Computed values

Calculations on N on O's site in GeAt4O12 [P-1] (site 2i at 0.19 0.04 0.19, in equilibrium with the phases into which the crystal would decompose) with r2SCAN with HSE06 band edges (remark: further charges may be stable) yield a formation energy (charge +3, Fermi level at VBM) of 1.04 eV, a formation energy (charge +2, Fermi level at VBM) of 2.46 eV, a formation energy (charge 0, Fermi level at VBM) of 4.86 eV and a formation energy (charge -1, Fermi level at VBM) of 6.06 eV.
Calculations on monoclinic Pb₂CdO₂I₂ [C2/m] with LDA (remark: doubtful: it includes the strain energy of another functional's geometry) yield a heat of formation of -1.2 eV atom⁻¹.
Calculations on monoclinic LaAlTe₂ [Pm] (-2.4% uniaxial strain parallel to [001]) with r2SCAN yield a calculated band-gap energy of 0.7 eV.
Calculations on monoclinic BiSb₃S₆ [P2₁/m] with HSE06 yield a calculated Eg^dir of 1.51 eV.